Simulation summary

At the r2SCAN meta-GGA level, LaIn2NaP2 in P-3m1 (on the lattice of NaLi2LaP2) shows an avg. NN distance rNN of 2.670 Å and an average of the 7 shortest interatomic distances from the In site of 2.816 Å.
According to r2SCAN + SOC, Li2BeBr4 in I-42m has a valence-band ΔSO of 0.52 eV, a spin splitting of the valence band of 0.00 meV and an energy separation of the spin-split conduction bands of 0.00 meV.
According to r2SCAN meta-GGA, Mg5Y4La in P4/mmm has an atomic volume of 28.5 A^3/atom.
At the r2SCAN meta-GGA level, GaCaLiN2(100) surface in P21/c (LiGa termination above N) shows a depth of empty surface states below the conduction band minimum of 0.80 eV and a scalar surface stress ½ Tr f (positive if tensile) of 2.1 N/m.
At the DFT (PBEsol) level, SnLi2N2 in P-3m1 shows a min. optical phonon freq. at Γ (imag. as negative) of 254.0 cm^-1, a mean electronic dielectric constant ε∞ of 6.352, an isotropically averaged refractive index n(λ → ∞) of 2.520 and an optical anisotropy Δn (ne − no) of -0.320.
At the r2SCAN + SOC level, hole transport in Tl3AsO4 in P63 shows a thermoelectric power (TEP) at 300 K with doping of 1e+18 per cubic centimetre of 652 μV/K, a thermoelectric power (TEP) at 300 K with doping of 1e+19 per cubic centimetre of 454 μV/K, a thermoelectric power (TEP) at 300 K with doping of 1e+20 per cubic centimetre of 256 μV/K and a thermoelectric power (TEP) at 300 K with doping of 1e+21 per cubic centimetre of 76 μV/K.
At the MACE-MPA-0 (machine-learned potential) level, Pb5ZnSe3Te3 in P3m1 shows a min. optical phonon freq. at Γ (imag. as negative) of -26.84 cm^-1.
According to r2SCAN+rVV10 with HSE06 band edges, a zirconium-on-tungsten substitution in 2H-WS2 in P63/mmc (in the growth that favours it most) (remark: further charges may be stable) has a ΔEf(q = +1) with the Fermi energy at the VBM of 2.46 eV, a ΔEf(q = 0) with the Fermi energy at the VBM of 1.59 eV, a ΔEf(q = -1) with the Fermi energy at the VBM of 1.92 eV and a ΔEf(q = -2) with the Fermi energy at the VBM of 2.73 eV.
According to r2SCAN meta-GGA, GaRu3Y2 in P63/mmc has an optical reflectivity R at 450 nm of 56 %, an optical reflectivity R at 550 nm of 60 %, an optical reflectivity R at 633 nm of 58 % and an optical reflectivity R at 650 nm of 59 %.
According to r2SCAN+rVV10, HfAg3S4 in P-43m has a N(EF) including spin-orbit coupling of 0.73 per eV per atom.
At the r2SCAN meta-GGA level, ZnCoTi4 in P4/mmm shows a Ti 3d orbital occupancy per atom of 3.0, a Ti 3d-band center vs. EF (occupied states) of -1.43 eV, a Co 3d orbital occupancy per atom of 7.8, a Co 3d-band center vs. EF (occupied states) of -2.42 eV, a Zn 3d orbital occupancy per atom of 9.9 and a Zn 3d-band center vs. EF (occupied states) of -7.30 eV.
According to DFT (PBEsol), RuLaSr2O6 in P-1 (remark: not the ground state) has an atomic volume of 14.5 A^3/atom.
At the r2SCAN with HSE06 band edges level, a germanium-on-mercury antisite in HgAg2GeS4 in Pc (in the growth that favours it most) (remark: further charges may be stable) shows a defect formation energy E^f for a mid-gap Fermi level of 0.56 eV.
At the r2SCAN meta-GGA level, Zn4GaAl4 in I4/mmm shows a σ_abs/V for a small spherical nanoparticle in water at λ = 400–700 nm of 3.9 μm²/μm³ and a σ_abs/V for a small spherical nanoparticle in water at λ = 700–1350 nm of 1.2 μm²/μm³.
At the r2SCAN meta-GGA level, Au3Pd12Sb in P4/mmm shows a Pd 4d orbital occupancy per atom of 9.3, a Pd 4d-band center vs. EF (occupied states) of -2.39 eV, an Au 5d orbital occupancy per atom of 9.7, an Au 5d-band center vs. EF (occupied states) of -3.97 eV, a Sb 5s orbital occupancy per atom of 1.6 and a Sb 5s-band center vs. EF (occupied states) of -10.15 eV.
According to r2SCAN+rVV10, Np2KSe6 in Immm has a N(EF) including spin-orbit coupling of 0.47 per eV per atom.
At the r2SCAN+rVV10 level, AgAuSb4 in P21/c shows an Ag 4d PDOS at EF (states/eV/Ag atom) of 0.12, an Au 5d PDOS at EF (states/eV/Au atom) of 0.13, a Sb 5s PDOS at EF (states/eV/Sb atom) of 0.056 and a Sb 5p PDOS at EF (states/eV/Sb atom) of 0.47.
At the r2SCAN meta-GGA level, Al4CuZr2 in Cmcm shows a bare conduction-electron plasma energy Ep of 2.70 eV, a minimum unscreened ħω_p over polarizations of 2.59 eV, a lowest plasmon energy of 16.08 eV, a total solar absorptance of an opaque surface of 46 %, a luminous transmittance of a 10 nm thick film of 21 % and an energy width ΔE of the hyperbolic window of 0.00 eV.
According to HISS, In3Ag8(110) surface in C2/m (7.4 Å film) (remark: doubtful: it includes the strain energy of another functional's geometry) has a specific surface energy of 0.83 J m⁻².
At the r2SCAN meta-GGA level, KPO2F2 in Pnma shows an E_form of -2.70 eV/atom.
At the r2SCAN meta-GGA level, Zn6NbMg in P4/mmm shows a D(EF) of 0.48 per eV per atom.
At the r2SCAN+rVV10 level, a bilayer of NbCrSe5 shows a normal stiffness per unit area of 54.8 GPa/nm, a ks of 35.3 GPa/nm and an interlayer gap d_gap (nucleus to nucleus) of 0.437 Å.
According to r2SCAN meta-GGA, Ni2ZrP2 in P-3m1 has a rigidity modulus of 79.0 GPa, an E of 205 GPa, a transverse contraction ratio of 0.30, a crystal density of 6.28 g/cc, a hydrostatic bulk modulus of 169 GPa and a universal elastic anisotropy index of 0.20.
At the r2SCAN+rVV10 level, a-Se84As16 (remark: a learned potential made the glass) shows a volumetric mass density of 4.29 g/cc.
At the HSE06 hybrid DFT level, chekhovichite (Bi2Te4O11) shows a theoretical smallest valence-to-conduction band separation at the same k-point of 4.11 eV and a theoretical band gap including spin-orbit coupling of 3.83 eV.
According to r2SCAN + SOC, VCa3Cl8 in R-3m has a V orbital moment for magnetization along [110] of -0.024 Bohr magnetons.
According to r2SCAN meta-GGA, CuGd2RbS4 in Cmcm has an average frequency weighted by the Rb partial VDOS of 86 cm^-1, an average frequency weighted by the Gd partial VDOS of 106 cm^-1, an average frequency weighted by the Cu partial VDOS of 117 cm^-1 and an average frequency weighted by the S partial VDOS of 229 cm^-1.
At the r2SCAN + SOC level, electrons in Sr6SbP3 in P21/m (remark: The undoped crystal's own electrons and holes change the coefficient by 10 μV/K or more up to 10¹⁸ per cm³ at 900 K, and the second set's often at heavier doping and lower temperature too. Those values hang on the gap, and on giving electrons and holes the same relaxation time. r2SCAN usually makes a gap too narrow. HSE06 gives these bands a gap of 1.28 eV) shows a maximum power factor divided by relaxation time at 300 K of 11 ×10¹⁰ W/(m K² s), a maximum power factor divided by relaxation time at 600 K of 19 ×10¹⁰ W/(m K² s) and a maximum power factor divided by relaxation time at 900 K of 23 ×10¹⁰ W/(m K² s).
According to DFT (PBEsol), Fe2MgSiP in I4mm has a min. optical phonon freq. at Γ (imag. as negative) of 189.6 cm^-1.
According to r2SCAN + SOC, holes in Sr5SeS4 in C2/m has a thermoelectric power (TEP) at 300 K with doping of 1e+18 per cubic centimetre of 509 μV/K, a thermoelectric power (TEP) at 300 K with doping of 1e+19 per cubic centimetre of 316 μV/K, a thermoelectric power (TEP) at 300 K with doping of 1e+20 per cubic centimetre of 153 μV/K and a thermoelectric power (TEP) at 300 K with doping of 1e+21 per cubic centimetre of 54 μV/K.
According to r2SCAN meta-GGA, Ru2ZnO6 in P321 has a theoretical band gap of 0.00 eV.
According to SG4, ordered LaTa0.5Nb1.5Rh2 in C222 has a density of electronic states g(E) within roughly 0.2 eV on either side of the Fermi level of 0.646 states/eV per atom.